Calculated properties

SrNiIn₄ (Cmcm, no. 63) by DFT (r2SCAN) => 1D u_rms(Sr) at 0 K 0.044 Å, 1D u_rms(Ni) at 0 K 0.046 Å, 1D u_rms(In) at 0 K 0.043 Å
TlLuTe₂ (R3̄m, no. 166) by r2SCAN+rVV10 => 1D u_rms(Tl) at 0 K 0.045 Å, 1D u_rms(Lu) at 0 K 0.036 Å, 1D u_rms(Te) at 0 K 0.039 Å
dicalcium plumbide (Ca₂Pb) (Pnma, no. 62) by DFT (r2SCAN) => 1D u_rms(Ca) at 0 K 0.059 Å, 1D u_rms(Pb) at 0 K 0.038 Å
MnPF (P1̄, no. 2) by DFT (r2SCAN) => 1D u_rms(Mn) at 0 K 0.048 Å, 1D u_rms(P) at 0 K 0.053 Å, 1D u_rms(F) at 0 K 0.066 Å